First-principles data

trigonal TiSnSe (P3m1, no. 156)
functional: DFT-r2SCAN
cell volume (3 atoms): 65.38 Å³

tetragonal NiAu4Cu5 (P4/mmm, no. 123)
functional: EAM (force field)
cell volume (Z = 1): 139.2 Å³